triclinic RuMo2S4 (P-1) was studied in r2SCAN shifted to the HSE06 gap, where its refractive index at 589 nm (nearly perpendicular to the ab plane) equals 3.77, its refractive index at 589 nm (at 35° from a) equals 4.84 and its refractive index at 589 nm (at 40° from b) equals 4.97.
Within r2SCAN shifted to the HSE06 gap, K4(O2)F6 (P-1) is found to have a refractive index at 589 nm (at 57° from a) of 1.25, a refractive index at 589 nm (at 27° from c) of 2.26 and a refractive index at 589 nm (at 39° from a) of 2.68.